Calculated properties

Formula; Space group; Theory; Valence-band conductivity effective mass based on HSE06 bands [m0]
Rb2GeTeO6; R3; a thermal average over PBEsol's bands (fitted to HSE06's, with spin-orbit coupling); 7.012